Simulation summary

We ran DFT-r2SCAN on Ti2NbMo3 (Cmmm) and found that its reflectance at a wavelength of 450 nm is 55 %, its reflectance at a wavelength of 550 nm is 54 %, its reflectance at a wavelength of 633 nm is 55 % and its reflectance at a wavelength of 650 nm is 56 %. When Zr3Pd4P4 (Pm) is calculated with DFT-r2SCAN, the reflectance at a wavelength of 450 nm is 46 %, the reflectance at a wavelength of 550 nm is 50 %, the reflectance at a wavelength of 633 nm is 51 % and the reflectance at a wavelength of 650 nm is 50 %. When Ti4AuIn (#65) is calculated with DFT-r2SCAN, the reflectance at a wavelength of 450 nm is 52 %, the reflectance at a wavelength of 550 nm is 58 %, the reflectance at a wavelength of 633 nm is 58 % and the reflectance at a wavelength of 650 nm is 58 %. We ran DFT-r2SCAN on Ta6W2Mo (#12) and found that its reflectance at a wavelength of 450 nm is 51 %, its reflectance at a wavelength of 550 nm is 53 %, its reflectance at a wavelength of 633 nm is 54 % and its reflectance at a wavelength of 650 nm is 54 %. We ran DFT-r2SCAN on Sr2CaAg3 (#164) and found that its reflectance at a wavelength of 450 nm is 51 %, its reflectance at a wavelength of 550 nm is 49 %, its reflectance at a wavelength of 633 nm is 40 % and its reflectance at a wavelength of 650 nm is 39 %. We ran DFT-r2SCAN on Ba2ScInO6 (#225) and found that its reflectance at a wavelength of 450 nm is 3 %, its reflectance at a wavelength of 550 nm is 0.0 %, its reflectance at a wavelength of 633 nm is 41 % and its reflectance at a wavelength of 650 nm is 41 %. We ran DFT-r2SCAN on Sm2MgGe2 (#127) and found that its reflectance at a wavelength of 450 nm is 48 %, its reflectance at a wavelength of 550 nm is 47 %, its reflectance at a wavelength of 633 nm is 46 % and its reflectance at a wavelength of 650 nm is 46 %. We ran DFT-r2SCAN on Sc3TiAs4 (#65) and found that its reflectance at a wavelength of 450 nm is 42 %, its reflectance at a wavelength of 550 nm is 43 %, its reflectance at a wavelength of 633 nm is 41 % and its reflectance at a wavelength of 650 nm is 41 %. When GeNb4Se8 (#194) is calculated with DFT-r2SCAN, the reflectance at a wavelength of 450 nm is 41 %, the reflectance at a wavelength of 550 nm is 37 %, the reflectance at a wavelength of 633 nm is 37 % and the reflectance at a wavelength of 650 nm is 37 %. When PdPt3In2Te6 (#164) is calculated with r2SCAN+rVV10, the reflectance at a wavelength of 450 nm is 59 %, the reflectance at a wavelength of 550 nm is 57 %, the reflectance at a wavelength of 633 nm is 56 % and the reflectance at a wavelength of 650 nm is 57 %. When YHfCu2 (#123) is calculated with DFT-r2SCAN, the reflectance at a wavelength of 450 nm is 42 %, the reflectance at a wavelength of 550 nm is 46 %, the reflectance at a wavelength of 633 nm is 46 % and the reflectance at a wavelength of 650 nm is 48 %. When Ca2PdAu6 (#164) is calculated with DFT-r2SCAN, the reflectance at a wavelength of 450 nm is 56 %, the reflectance at a wavelength of 550 nm is 58 %, the reflectance at a wavelength of 633 nm is 60 % and the reflectance at a wavelength of 650 nm is 61 %. We ran DFT-r2SCAN on Pd2ZrIn (Fm-3m) and found that its reflectance at a wavelength of 450 nm is 36 %, its reflectance at a wavelength of 550 nm is 42 %, its reflectance at a wavelength of 633 nm is 36 % and its reflectance at a wavelength of 650 nm is 36 %. We ran DFT-r2SCAN on ScMnRu2 (#123) and found that its reflectance at a wavelength of 450 nm is 50 %, its reflectance at a wavelength of 550 nm is 50 %, its reflectance at a wavelength of 633 nm is 54 % and its reflectance at a wavelength of 650 nm is 56 %. We ran DFT-r2SCAN on Mg2AgSn (#123) and found that its reflectance at a wavelength of 450 nm is 73 %, its reflectance at a wavelength of 550 nm is 84 %, its reflectance at a wavelength of 633 nm is 77 % and its reflectance at a wavelength of 650 nm is 78 %. When SrIrIn4 (#63) is calculated with DFT-r2SCAN, the reflectance at a wavelength of 450 nm is 57 %, the reflectance at a wavelength of 550 nm is 61 %, the reflectance at a wavelength of 633 nm is 64 % and the reflectance at a wavelength of 650 nm is 64 %.